DFT results

rhombohedral RuTi<sub>4</sub> in R-3m was studied in DFT-LDA, where its unit cell volume (hexagonal axes) equals 224.2 Å³, its number of formula units Z equals 3 and its volume per atom equals 14.94 Å³. hexagonal MnNi<sub>2</sub>Te<sub>3</sub> in P6<sub>3</sub>/mmc was studied in r2SCAN+rVV10, where its unit cell volume (12 atoms) equals 243.0 Å³. Within HSEsol, KAuS3 in C2/c is found to have a unit cell volume of 530.2 Å³ and a number of formula units Z of 4. trigonal GePb in P3m1 was studied in HSE06 hybrid DFT, where its unit cell volume equals 181.2 Å³, its number of atoms in the cell equals 6 and its volume per atom equals 30.20 Å³. triclinic LiNb<sub>2</sub>O<sub>5</sub> in P1 was studied in r2SCAN meta-GGA, where its unit cell volume equals 185.1 Å³ and its number of atoms in the cell equals 16. Within revTPSS, calcite-type BO<sub>3</sub>Sc is found to have a unit cell volume (hexagonal axes, Z = 6) of 306.1 Å³ and a volume per atom of 10.20 Å³. Within SOGGA, tetragonal CuHgLiPbTe<sub>4</sub> in I-4 is found to have a unit cell volume of 497.1 Å³, a number of formula units Z of 2 and a volume per atom of 31.07 Å³. 3R-Cl<sub>2</sub>Zr in R3m was studied in RPBE (remark: it relaxed far from the starting structure), where its unit cell volume (hexagonal axes, 9 atoms) equals 248.1 Å³. hexagonal BeHfZn in P6<sub>3</sub>/mmc was studied in r2SCAN+rVV10, where its unit cell volume (6 atoms) equals 87.96 Å³. hexagonal CuS<sub>2</sub>Ta in P6<sub>3</sub>/mmc was studied in r2SCAN meta-GGA, where its unit cell volume equals 141.8 Å³ and its number of atoms in the cell equals 8. Within SCAN+rVV10, PtCu3 in Pm-3m is found to have a unit cell volume (4 atoms) of 48.71 Å³. Within DFT (PBEsol), tetragonal In<sub>2</sub>S<sub>2</sub>Te in I4<sub>1</sub>md is found to have a unit cell volume of 622.0 Å³ and a number of formula units Z of 4. triclinic CaGa<sub>2</sub>P<sub>4</sub>Sr<sub>2</sub> in P1 was studied in DFT (PBEsol), where its unit cell volume equals 421.5 Å³, its number of atoms in the cell equals 18 and its volume per atom equals 23.42 Å³. monoclinic wolframite NbO<sub>4</sub>Sc was studied in r2SCAN meta-GGA, where its unit cell volume equals 139.6 Å³ and its number of formula units Z equals 2. Within r2SCAN+rVV10, Al2InGa in P4/mmm is found to have a unit cell volume of 74.74 Å³ and a number of formula units Z of 1. tetragonal ordered Mg<sub>0.5</sub>Zn<sub>0.5</sub>PbAs<sub>2</sub> in I-4 was studied in HSE06 hybrid DFT, where its unit cell volume (16 atoms) equals 446.0 Å³. Within DFT (PBEsol), ScHfRh2 in Fm-3m is found to have a unit cell volume of 264.8 Å³ and a number of formula units Z of 4. tetragonal Hg<sub>2</sub>Pd<sub>2</sub>Ra in I4/mmm was studied in r2SCAN meta-GGA, where its unit cell volume equals 253.1 Å³ and its number of formula units Z equals 2. Within HSE06 hybrid DFT, NbSe in P63/mmc is found to have a unit cell volume (4 atoms) of 69.29 Å³. Within PET-OMat-S (machine-learned potential), Al2InAs3 in Cmc21 is found to have a unit cell volume (24 atoms) of 607.8 Å³. Co3Ge2Te2 in R-3m was studied in DFT (PBEsol), where its unit cell volume (hexagonal axes, 21 atoms) equals 339.6 Å³ and its volume per atom equals 16.17 Å³. Within r2SCAN meta-GGA, rocksalt AsIn is found to have a unit cell volume (8 atoms) of 183.7 Å³ and a volume per atom of 22.96 Å³. CsCl-type PdSc was studied in r2SCAN0, where its unit cell volume (Z = 1) equals 35.58 Å³ and its volume per atom equals 17.79 Å³. Ti5RhGa6 in Immm was studied in r2SCAN meta-GGA, where its unit cell volume (24 atoms) equals 365.0 Å³.